Computed values

[r2SCAN+rVV10] PPt3Te4Y8 (R-3m): imaginary part of the interband dielectric function at 0.5 eV = 55, imaginary part of the interband dielectric function at 0.75 eV = 25, imaginary part of the interband dielectric function at 1 eV = 13, imaginary part of the interband dielectric function at 1.25 eV = 8.6, imaginary part of the interband dielectric function at 1.5 eV = 5.3, imaginary part of the interband dielectric function at 2 eV = 3.0
[r2SCAN meta-GGA] FeGaIrRu (F-43m): imaginary part of the interband dielectric function at 3 eV = 21, imaginary part of the interband dielectric function at 5 eV = 8.2
[r2SCAN meta-GGA] LaPd4As2 (Cmmm): imaginary part of the interband dielectric function at 0.5 eV = 41, imaginary part of the interband dielectric function at 0.75 eV = 33, imaginary part of the interband dielectric function at 1 eV = 27, imaginary part of the interband dielectric function at 1.25 eV = 20, imaginary part of the interband dielectric function at 1.5 eV = 17, imaginary part of the interband dielectric function at 2 eV = 15
[r2SCAN meta-GGA] PPt5Zr (P4/mmm): imaginary part of the interband dielectric function at 0.5 eV = 24, imaginary part of the interband dielectric function at 0.75 eV = 26, imaginary part of the interband dielectric function at 1 eV = 29, imaginary part of the interband dielectric function at 1.25 eV = 29, imaginary part of the interband dielectric function at 1.5 eV = 26, imaginary part of the interband dielectric function at 2 eV = 28